First-principles data

## NbRuRhGa (space group F-43m)
HISS results
lowest optical phonon at the zone centre (negative if imaginary): 123.1 cm⁻¹

## InAu2Y3 (space group P4/mmm), +2% biaxial strain in the (100) plane
DFT (PBEsol) results
lowest optical phonon at the zone centre (negative if imaginary): 45.78 cm⁻¹

## WV7 (space group I4/mmm)
hybrid DFT (HSE06) results
lowest optical phonon at the zone centre (negative if imaginary): 122.5 cm⁻¹

## Ca3SSe2 (space group P-3m1), at 2 GPa
DFT (PBEsol) results
lowest optical phonon at the zone centre (negative if imaginary): 105.3 cm⁻¹
mean lattice thermal conductivity at 300 K: 10.22 W/(m K)
lattice thermal conductivity across the c axis at 300 K: 10.54 W/(m K)
lattice thermal conductivity along the c axis at 300 K: 9.586 W/(m K)
mean lattice thermal conductivity at 300 K with a single isotope of each element: 10.80 W/(m K)